DFT results

crystal & space group & theory & remark & result \\
\hline
Ca2As2O7 & P-1 & r²SCAN & - & volume of the unit cell 592.7 Å³; number of atoms in the cell 44; volume per atom 13.47 Å³ \\
LiTl2GaF6 & P-3m1 & PET-MAD-S 1.6 (machine-learned potential) & - & volume of the conventional unit cell (10 atoms) 151.0 Å³ \\
YSc2InC & P4/mmm & HSE & - & conventional cell volume (5 atoms) 101.9 Å³; volume per atom 20.37 Å³ \\
Zn4TeSe3 & R3m & PBE+U & - & volume of the unit cell (hexagonal axes, 24 atoms) 592.4 Å³; volume per atom 24.68 Å³ \\
CaIr2O6 & P-31m & GGA-PBE & - & volume of the unit cell 119.2 Å³; number of formula units Z 1; volume per atom 13.25 Å³ \\
Y2Cu2Cd & P4/mbm & r²SCAN & - & unit cell volume (10 atoms) 210.0 Å³ \\
RbK3Na4S4 & I4mm & r²SCAN & - & unit cell volume 631.6 Å³; number of formula units Z 2; volume per atom 26.32 Å³ \\
Bi5Fe2O12 & C2/m & r2SCAN+rVV10 & - & cell volume V 513.4 Å³; number of atoms in the cell 38 \\
GeI3 & R-3 & MACE-MPA-0+D3(BJ) (machine-learned potential) & - & volume of the unit cell (hexagonal axes) 988.7 Å³; number of atoms in the cell 24 \\
Zn5S2Se2Te & Imm2 & DFT-LDA & - & cell volume (20 atoms) 430.9 Å³ \\
beta-Bi2Mo2O9 & - & SCAN & - & volume of the conventional unit cell 1532 Å³; number of formula units Z 8 \\
Ba3TeO6 & Cc & r²SCAN & - & unit cell volume (Z = 12) 1994 Å³ \\
KNaLiPd3 & R3m & r²SCAN & - & conventional cell volume (hexagonal axes) 343.4 Å³; number of atoms in the cell 18 \\
Li2HgBeF6 & C2 & r²SCAN & - & volume of the conventional unit cell 267.2 Å³; number of atoms in the cell 20 \\
Mg2Zn2Se3Te & Pm & GGA-PBEsol & - & cell volume 205.5 Å³; number of atoms in the cell 8 \\
K3PmTm2O6 & C2/m & r²SCAN & - & unit cell volume (24 atoms) 384.2 Å³; volume per atom 16.01 Å³ \\
Ca2CoMoO6 & I4/m & PBE+U & - & cell volume V (Z = 2) 236.0 Å³; volume per atom 11.80 Å³ \\
UBi2 & P4/nmm & GGA-PBEsol & not the ground state & conventional cell volume (6 atoms) 171.1 Å³ \\
CdMg3S4 & P3m1 & GGA-PBE & - & volume of the unit cell 190.5 Å³; number of atoms in the cell 8; volume per atom 23.81 Å³ \\
Mn2Fe6O11 & P1 & r²SCAN & - & unit cell volume 200.6 Å³; number of atoms in the cell 19 \\
Al2GeS & I-42d & GGA-PBEsol & - & unit cell volume (16 atoms) 348.8 Å³ \\
MgZnO2 & I4_1/amd & GGA-PBEsol & - & unit cell volume (16 atoms) 152.8 Å³ \\
Ge2N2O & Cmc2_1 & GGA-PBE & - & unit cell volume 287.3 Å³; number of atoms in the cell 20 \\
Sc2RuIn & P4/mmm & r²SCAN & - & volume of the unit cell (Z = 1) 77.38 Å³; volume per atom 19.35 Å³ \\